Computed values

r2SCAN+rVV10 run on C2H8Br3CuNO (P-1) finished: m_e* (DOS) = 13 m0, effective density of states in the conduction band at 300 K = 1.2e+21 cm⁻³, CB1–CB2 separation within the CBM spin channel = 0.02 eV, hole effective mass m_h* = 20 m0, m_h* (DOS) = 12 m0, 300 K effective density of valence-band states N_V = 1.1e+21 cm⁻³
r2SCAN+rVV10 run on C17H18N2S2 (P-1) finished: m_e* (DOS) = 6.6 m0, effective density of states in the conduction band at 300 K = 4.3e+20 cm⁻³, energy of the next conduction band above the lowest one = 0.02 eV, hole effective mass m_h* = 4.7 m0, m_h* (DOS) = 5.2 m0, 300 K effective density of valence-band states N_V = 3e+20 cm⁻³
DFT (r2SCAN) run on Rb2W2O7 (P21/c) finished: m_e* (DOS) = 3.6 m0, effective density of states in the conduction band at 300 K = 1.7e+20 cm⁻³, energy of the next conduction band above the lowest one = 0.00 eV, hole effective mass m_h* = 2.7 m0, m_h* (DOS) = 7.7 m0, 300 K effective density of valence-band states N_V = 5.4e+20 cm⁻³
r2SCAN+U run on Fe4OF7 (Cmc21) finished: m_e* (DOS) = 24 m0, effective density of states in the conduction band at 300 K = 3e+21 cm⁻³, CB1–CB2 separation within the CBM spin channel = 0.00 eV, exchange splitting between the conduction band minima of the two spin channels = 1.76 eV, m_h* (DOS) = 26 m0, 300 K effective density of valence-band states N_V = 3.3e+21 cm⁻³
DFT (r2SCAN) run on Ba2H3F (Pmc21) finished: m_e* (DOS) = 1.6 m0, effective density of states in the conduction band at 300 K = 5.1e+19 cm⁻³, energy of the next conduction band above the lowest one = 0.00 eV, hole effective mass m_h* = 3.3 m0, m_h* (DOS) = 5.3 m0, 300 K effective density of valence-band states N_V = 3e+20 cm⁻³
DFT (r2SCAN) run on Na6PdCl8 (Fm-3m) finished: m_e* (DOS) = 3.7 m0, effective density of states in the conduction band at 300 K = 1.8e+20 cm⁻³, CB1–CB2 separation within the CBM spin channel = 0.05 eV, hole effective mass m_h* = 3.8 m0, m_h* (DOS) = 4.3 m0, 300 K effective density of valence-band states N_V = 2.2e+20 cm⁻³
DFT (r2SCAN) run on Ac2Hg3O6 (C2/m) finished: m_e* (DOS) = 0.62 m0, effective density of states in the conduction band at 300 K = 1.2e+19 cm⁻³, energy of the next conduction band above the lowest one = 0.60 eV, hole effective mass m_h* = 2.3 m0, m_h* (DOS) = 4.0 m0, 300 K effective density of valence-band states N_V = 2e+20 cm⁻³
r2SCAN+U run on Sr2TmMoO6 (C2/m) finished: m_e* (DOS) = 2.3 m0, effective density of states in the conduction band at 300 K = 9e+19 cm⁻³, CB1–CB2 separation within the CBM spin channel = 0.14 eV, hole effective mass m_h* = 6.5 m0, m_h* (DOS) = 12 m0, 300 K effective density of valence-band states N_V = 1e+21 cm⁻³